DFT results

GeTiTe3 [R-3, no. 148], 2D sheet, 1L nanosheet by PBEsol+DMFT → Sommerfeld coefficient γ 15.995 mJ/(mol K²)
amorphous Hf57Ti24Al11Si8 oxide by r²SCAN+rVV10 (remark: a learned potential made the glass) → vibrational entropy S_vib at 300 K 2.19 k_B per atom, zero point energy EZP 75.0 meV/atom
TaNbInC [P-3m1] by DFT-r2SCAN → E above hull 30 meV/atom, cohesion energy 6.59 eV/atom, density of states at the Fermi level 0.41 per eV per atom, bare Sommerfeld coefficient 3.92 mJ/(mol K²), mass density 10.62 g/cm^3, formation enthalpy with spin-orbit coupling -0.498 eV/atom
ZrFeH [Pmma] by PBEsol+DMFT → Sommerfeld coefficient γ 12.555 mJ/(mol K²)
Mg6Pt2Au [P-3m1, no. 164] by DFT-r2SCAN → E above hull 66 meV/atom, cohesion energy 3.38 eV/atom, density of states at the Fermi level 0.32 per eV per atom, bare Sommerfeld coefficient 6.84 mJ/(mol K²), mass density 7.51 g/cm^3, formation enthalpy with spin-orbit coupling -0.581 eV/atom
Mn2Fe [C2/c, no. 15] by PBEsol+DMFT → Sommerfeld coefficient γ 10.728 mJ/(mol K²)
Ni4In2SnSb [Pm, no. 6], cell parameters taken from Cu4In2SnSb by PBEsol+DMFT → Sommerfeld coefficient γ 14.088 mJ/(mol K²)
ScZrRuIn [P4mm, no. 99] by DFT-r2SCAN → E above hull 43 meV/atom, cohesion energy 5.20 eV/atom, density of states at the Fermi level 0.08 per eV per atom, bare Sommerfeld coefficient 0.76 mJ/(mol K²), mass density 7.49 g/cm^3